{"formula": "CsCuLa2Se4", "sg": "Cmcm", "xc": "r2SCAN+rVV10", "cv at 298 K [kJ/(kg K)]": 0.245}
{"formula": "Ca2Fe2GaLaO8", "sg": "Pm", "case": "(100) slab", "xc": "r2SCAN", "remark": "may be polar", "γ_surf [J/m2]": 1.3}